BEEF-vdW gives the Mn-In-Al compound MnIn<sub>2</sub>Al<sub>6</sub> (P-62c) a near-Fermi-level density of states (DOS, window half-width ≈ 0.4 eV) of 0.468 states/eV per atom, a spin polarization around the Fermi energy of -9.92 % and a largest atomic spin magnetic moment of 3.001 Bohr magnetons.
r2SCAN+rVV10 predicts that a zirconium atom occupying a niobium lattice site (Zr<sub>Nb</sub>) in 1T-niobium diselenide (11.1% Zr substitution) has a near-Fermi-level density of states (DOS, window half-width ≈ 0.4 eV) of 0.524 states/eV per atom.
r2SCAN+rVV10 predicts that the Ta-W-Mo compound Ta<sub>4</sub>W<sub>4</sub>Mo<sub>3</sub> (C2/m) has a near-Fermi-level density of states (DOS, window half-width ≈ 0.4 eV) of 0.518 states/eV per atom.
r2SCAN+rVV10 gives a manganese atom occupying a molybdenum lattice site (Mn<sub>Mo</sub>) in WMoSi<sub>2</sub> (tungsten molybdenum silicide) (P4mm) (1 out of 8) a near-Fermi-level density of states (DOS, window half-width ≈ 0.4 eV) of 0.328 states/eV per atom.
DFT (PBEsol) gives Mo2CoPtAl8 (R3) (-4.5% biaxial strain in the (10-10) plane) a near-Fermi-level density of states (DOS, window half-width ≈ 0.4 eV) of 0.390 states/eV per atom, a strain-induced change in total energy of 55.92 meV atom⁻¹ and a direction-averaged in-plane stress σ<sub>ip</sub> (positive for tension) of -13.39 GPa.
DFT (PBEsol) gives an iridium atom occupying a cobalt lattice site (Ir<sub>Co</sub>) in Co-Pt compound CoPt<sub>3</sub> (Pmmm) (1 out of 8) a near-Fermi-level density of states (DOS, window half-width ≈ 0.4 eV) of 1.257 states/eV per atom, a spin polarization around the Fermi energy of -21.77 %, a total spin moment per cell of 20.51 Bohr magnetons and a largest atomic spin magnetic moment of 2.008 Bohr magnetons.